Calculated properties

DFT-r2SCAN run on Ca2HfNb3Ir4 (C222) finished: calculated energy band gap = 0.00 eV
DFT-HSE06 run on HfGeO4 (Pmn2_1) finished: calculated energy band gap = 3.70 eV
r²SCAN+rVV10 run on LiLaTe (P-6m2) finished: calculated energy band gap = 0.00 eV
HSEsol run on double perovskite Ca2AlNbO6 finished: calculated energy band gap = 5.22 eV